Calculated properties

BiI<sub>3</sub>/MoSe<sub>2</sub> bilayer by r2SCAN+rVV10 -> areal binding energy 12.1 meV/Å², d<sub>interlayer</sub> 3.66 Å, interface dipole potential step -0.0453 eV
Ti<sub>4</sub>Pt (R-3m, rhombohedral), using the V<sub>4</sub>Pt cell parameters by GGA-PBEsol (remark: without LO-TO splitting) -> highest optical phonon frequency at Γ 323 cm-1
Ca<sub>2</sub>Ir<sub>2</sub>B (Immm, orthorhombic) by r²SCAN -> Ca 3d partial density of states at the Fermi level per eV per Ca atom 0.13, Ir 5d partial density of states at the Fermi level per eV per Ir atom 0.26, B 2p partial density of states at the Fermi level per eV per B atom 0.19
AlInAs<sub>2</sub>(001) [P-4m2] [zincblende (100)]/LaOS(201) [Cmce] by r2SCAN+rVV10 with HSE06 band edges -> VBO (AlInAs<sub>2</sub> − LaOS) 0.60 eV, CBO (AlInAs<sub>2</sub> − LaOS) -0.52 eV
La<sub>3</sub>PTe<sub>2</sub> (P-3m1, trigonal) by r2SCAN+rVV10 -> volume-normalised absorption cross-section of a small spherical particle in water over 400–700 nm 8.7 μm²/μm³, volume-normalised absorption cross-section of a small spherical particle in water over 700–1350 nm 23 μm²/μm³
monolayer BiOI on Al(111) by r2SCAN+rVV10 with HSE06 band edges (remark: this method failed a lab check: a barrier's change between two contacts, against spectra) -> hole barrier height 2.426 eV
Cu2O (Imma) by r²SCAN (remark: has imaginary modes; may be too low, without LO-TO splitting) -> frequency of the highest phonon mode 673 cm-1
Ba<sub>3</sub>Ti<sub>2</sub>O<sub>7</sub> (Fmm2, orthorhombic) by r²SCAN -> nearest-neighbour Ti–O distance 1.89 Å, nearest-neighbour Ba–O distance 2.74 Å
Zr<sub>2</sub>FeCoNi<sub>2</sub>GaAl (Pmm2, orthorhombic) by r²SCAN -> density of states within about 0.2 eV of the Fermi energy 0.365 states/eV per atom, DOS spin polarization near E<sub>F</sub> 79.40 %, max. atomic spin moment m<sub>s</sub> 1.392 μB
RhIn contact to Ge(110) by r²SCAN -> interface energy E<sub>int</sub> 0.49 J m⁻²
Sr<sub>2</sub>ScAuO<sub>6</sub> (Fm-3m, cubic) by r²SCAN -> lowest optical-branch frequency at the BZ center (negative for an imaginary mode) -142.8 cm-1, orientationally averaged electronic relative permittivity ε<sub>r</sub>,∞ 5.374, isotropically averaged refractive index n(λ → ∞) 2.318, Δn (n<sub>e</sub> − n<sub>o</sub>) 0.000
Pna21 MgSiN2(100) on Fd-3m Ge(100) by r2SCAN+rVV10 -> interfacial work of separation 1.63 J m⁻², shortest distance across the interface 1.89 Å, interfacial dipole energy -0.314 eV